At the r2SCAN+rVV10 level, monoclinic La₄GeP₂Se (P2/m, #10) shows a V/N of 28.5 Å³/atom.
At the r²SCAN level, LaNiSb2 (P4/nmm) (+0.5% biaxial strain in the (110) plane) shows a cell length a of 4.425 Å, a c of 10.13 Å, a D_calc of 7.385 g/cm^3, an average nearest-neighbour interatomic distance of 2.875 Å, a distance from lanthanum to the closest atom in its first coordination shell of 3.305 Å and a longest La bond length in the first coordination shell of 3.703 Å.
According to PBEsol, rhombohedral TiNbMo₂O₆ (R3, #146) (at 10 GPa) (remark: doubtful) has a V/N of 10.2 Å³/atom.
At the HSE06 level, a statistically disordered mixed crystal of Bi₂.₅₇₁Sb₁.₄₂₉GeTe₇ (P3̄m1, #164) shows a theoretical bowing constant of the band gap of -0.03 eV.